Simulation summary

Calculations on FeSc3 (space group Cmcm) with r2SCAN meta-GGA yield a Neel temperature of 608 K, a mean field temperature of 790 K and a slowest magnon speed of 45 km/s.
With DFT-LDA, we obtain for MoN4Zr4 (space group I4/m) (+1.5% biaxial strain parallel to (001)) a density of states within about 0.2 eV of the Fermi level of 0.287 states/eV per atom.
Calculations on PdRu6V5 (space group Immm) with r2SCAN meta-GGA yield a resistivity times mean free path along worst axis of 20.9 ×10⁻¹⁶ Ω m² and a spin polarisation of current of 17 %.
With r²SCAN+rVV10 shifted to the HSE06 gap, we obtain for MoS2Se4W2 (space group P3m1) a refractive index at 589 nm (across c) of 4.78 and a refractive index at 589 nm (along c) of 3.22.